crystal & space group & system & functional & arithmetic mean of the Voigt and Reuss shear moduli [GPa] & VRH Young's modulus [GPa] & stiffness matrix element C11 [GPa] & stiffness matrix element C12 [GPa] & stiffness matrix element C13 [GPa] & stiffness matrix element C33 [GPa] \\
\hline
AlFeO$_3$ & R$\bar{3}$c & - & rigid-ion Morse (force field) & 100.9 & 259.9 & 402.9 & 205.3 & 103.1 & 276.5 \\
K$_5$PtCuO$_2$ & P4/mmm & on the lattice of K5PtAuO2 & MACE-MPA-0 (machine-learned potential) & 11.31 & 28.59 & 35.19 & 6.73 & 10.15 & 65.43 \\